Simulation summary

Compound  Symmetry  Theory  Atomic volume [Å3/atom]
GaAlNP  R3m  DFT (PBEsol)  15.3